TiZr2N3 in P-3m1 | PBEsol | electrical resistivity at 300 K 16.6 μΩ cm
TiHfC2 in I41/amd, on the lattice of TiTaC2 | PBEsol | electrical resistivity at 300 K 12.7 μΩ cm
alpha-hafnium | r2SCAN | electrical resistivity at 300 K 27.4 μΩ cm; vs experiment: resistivity 33.7 μΩ cm (298 K)
fcc niobium dihydride, +2.4% uniaxial strain along [001], other dimensions held | r2SCAN | electrical resistivity at 300 K 14.8 μΩ cm
Ti2SiAs3 in P-4m2 | PBEsol | electrical resistivity at 300 K 31.5 μΩ cm
Au in Fm-3m | r2SCAN | electrical resistivity at 300 K 2.9 μΩ cm; vs experiment: resistivity 2.2 μΩ cm (fcc, 300 K)
KBa3Ge4 in Imm2 | r2SCAN | electrical resistivity at 300 K 131.3 μΩ cm
rock salt niobium carbide, at 10 GPa | PBEsol | electrical resistivity at 300 K 15.3 μΩ cm; vs experiment: NbC (Fm-3m) at ambient pressure: resistivity 19 μΩ cm